First-principles data

orthorhombic calcium titanate, (100) surface plane, terminated by 2 O, with Ca beneath, from the bulk band edges / hybrid DFT (HSE06) / surface ionization potential: 7.5 eV
monoclinic praseodymium scandium borate, (11-1) surface plane, terminated by 3 O, with ScO beneath, from the bulk band edges / DFT (r2SCAN) (remark: 4f levels left out) / surface ionization potential: 7.1 eV
Ag2GaBS4 (I-4, no. 82), (101) surface plane, Ag-terminated, with S beneath, from the bulk band edges / hybrid DFT (HSE06) / surface ionization potential: 6.0 eV
CdZnSeS (P3m1, no. 156), (10-12) surface plane, terminated by a half layer of S, with Zn beneath, from the bulk band edges / hybrid DFT (HSE06) / surface ionization potential: 7.0 eV
KMnHP3O10 (C2/c, no. 15), (10-1) surface plane, terminated by O (out of PO), with P (out of PO) and 2 O beneath, from the bulk band edges / hybrid DFT (HSE06) / surface ionization potential: 8.7 eV
BiVSbO6 (C2/c, no. 15), (110) surface plane, Bi2O4-terminated, with VSb beneath, from the bulk band edges / r2SCAN+U / surface ionization potential: 4.8 eV
trigonal lithium hexafluorozirconate, (10-11) surface plane, thickness t = 12.6 Å / r2SCAN+rVV10 / surface ionization potential: 10.2 eV
hexagonal cuprous ferrite, (10-10) surface plane, CuO2-terminated, with 2 Fe beneath, from the bulk band edges / r2SCAN+U / surface ionization potential: 5.3 eV
TlYTe2 (R-3m), (01-12) surface, ending in Te over TlY, from the bulk band edges / hybrid DFT (HSE06) / surface ionization potential: 4.9 eV
Cu2ZrF8 (I222, no. 23), (001) surface plane, Cu-terminated, with 2 F beneath, from the bulk band edges / hybrid DFT (HSE06) / surface ionization potential: 9.8 eV
Ba2LaFe3O9 (P-3m1, no. 164), (01-12) surface plane, terminated by a half layer of O, with BaFeO and 2 O beneath, from the bulk band edges / DFT (r2SCAN) / surface ionization potential: 4.9 eV
CoAsS (Pca21), (010) surface, 11.0 Å film / hybrid DFT (HSE06) / surface ionization potential: 5.5 eV
SrAl2O4 (C2), (001) surface, ending in Al over O, from the bulk band edges / hybrid DFT (HSE06) / surface ionization potential: 7.6 eV
Sr4Zn3F14 (P-62m), (10-10) surface, ending in F over Sr2ZnF4, from the bulk band edges / DFT (r2SCAN) / surface ionization potential: 7.5 eV
calcite-type GaBO3 (R-3c), (10-14) surface, ending in O over GaBO, from the bulk band edges / hybrid DFT (HSE06) / surface ionization potential: 9.3 eV
Tl4Nb2S11 (P-1), (110) surface, ending in TlS3 over Tl, from the bulk band edges / r2SCAN+rVV10 / surface ionization potential: 5.0 eV
Li3Ba2NbN4 (C2/c, no. 15), (001) surface plane, thickness t = 4.8 Å / DFT (PBEsol) / surface ionization potential: 2.6 eV
SnVO(PO4) (P-1), (010) surface, ending in half a plane of O over V, from the bulk band edges / hybrid DFT (HSE06) / surface ionization potential: 5.9 eV
ZnSb2 (Pna21), (100) surface / DFT (r2SCAN) / surface ionization potential: 4.6 eV
Cd2SnSiAs4 (I-4, no. 82), (001) surface plane, terminated by a half layer of As, with CdSn beneath, from the bulk band edges / hybrid DFT (HSE06) / surface ionization potential: 5.3 eV
Ca2Bi (I4/mmm, no. 139), (101) surface plane, Ca-terminated, with Bi beneath, from the bulk band edges / r2SCAN+rVV10 / surface ionization potential: 2.6 eV
CsRbC2O4 (P21/c, no. 14), (010) surface plane / r2SCAN+rVV10 / surface ionization potential: 4.5 eV
Al2(CN2)3 (R-3c, no. 167), (01-12) surface plane, N-terminated, with C beneath, from the bulk band edges / DFT (r2SCAN) / surface ionization potential: 7.1 eV
manganese(II) fluoride (Pbcn, no. 60), (111) surface plane / DFT (r2SCAN) / surface ionization potential: 5.6 eV
Mo4S5Se2Te, Sb substituting for Se (site 2 of 2) in a sheet, 1 in 8 / r2SCAN+rVV10 (remark: doubtful) / ionization potential: 5.4 eV
Ba2CoMoO6 (Fm-3m), (100) surface, ending in half a plane of Ba over O, from the bulk band edges / r2SCAN+U / surface ionization potential: 3.4 eV
BaYCuTe3 (Cmcm, no. 63), (001) surface plane, terminated by a half layer of BaCuTe, with Te beneath, from the bulk band edges / r2SCAN+rVV10 / surface ionization potential: 4.4 eV
Al3SbP2 (I-4m2, no. 119), (116) surface plane / r2SCAN+rVV10 / surface ionization potential: 5.4 eV
C30H26Cu3N4O10 (P-1, no. 2), (010) surface plane, terminated by H (out of 4 H), with a half layer of H, C, C, a half layer of H, C, 3 H (out of 4 H) and C beneath, from the bulk band edges / hybrid DFT (HSE06) / surface ionization potential: 4.9 eV
monoclinic InPO4·2H2O, (001) surface plane, terminated by H (out of OH2), with OH (out of OH2), O, O, P, InOH, O2H, O2H, InOH, P, O, O and OH2 beneath, from the bulk band edges / DFT (r2SCAN) / surface ionization potential: 8.1 eV
LN-type zinc metastannate, (0001) surface plane, terminated by a half layer of Sn, with 3 O beneath, from the bulk band edges / DFT (r2SCAN) / surface ionization potential: 7.8 eV
Na2NbO2(AsO4) (C2/c), (110) surface, ending in 2 O over Na, from the bulk band edges / hybrid DFT (HSE06) / surface ionization potential: 8.3 eV